Calculated properties

## trigonal cesium tin telluride CsSn6Te8 (#147)
r2SCAN+rVV10 results
enthalpy of formation: -0.37 eV/atom

## rhombohedral MnMgC2O6 (#148), biaxially strained by -0.5% in the (10-10) plane
r2SCAN results
lowest ω_opt(Γ) (< 0 if imaginary): 177.5 1/cm

## tetragonal lutetium iron cobalt carbide Lu3FeCo2C3 (#115), double counting: fixed, bands: r2scan, kelvin: 600
r2SCAN+DMFT at 600 K with a fixed double counting, paramagnetic results
DMFT bandgap Eg in the PM phase: 0.0 eV
maximum single-axis long-lived local moment of the paramagnetic phase from DMFT: 1.01 μB
highest DMFT-calculated instantaneous local moment along the quantization axis: 1.93 μB

## C40 TaSi2 (P6422), (10-13) surface
r2SCAN+rVV10 results
surface energy per unit area: 2.60 J/m²